Computed values

Q: What does r2SCAN+U give for Sr2InMoO6 (I4/mmm, #139)?
A: The magnitude of CQ(In) is 57.0 MHz, the highest pure quadrupole resonance frequency of indium is 9.50 MHz, the main component Vzz of the EFG tensor at Mo is 6.68 ×10²¹ V/m², the EFG asymmetry parameter η at the Mo site is 0.00, the magnitude of CQ(Mo) is 3.55 MHz and the highest pure quadrupole resonance frequency of molybdenum is 1.07 MHz.

Task: estimate the r²SCAN result for GdPd2O4 (I41/a).
Answer: magnitude of CQ(O) 6.01 MHz and highest pure quadrupole resonance frequency of oxygen 1.71 MHz